DFT results

Within DFT-r2SCAN, Y3RuSn3 [C2/m] is found to have an elastic constant (C11) of 143 GPa, an elastic constant (C12) of 57.7 GPa, an elastic constant (C13) of 43.4 GPa, an elastic constant (C22) of 115 GPa, an elastic constant (C23) of 69.9 GPa and an elastic constant (C33) of 130 GPa.
Ca2EuTaO6 [Pc] was studied in DFT-r2SCAN, where its energy of formation equals -3.28 eV/atom.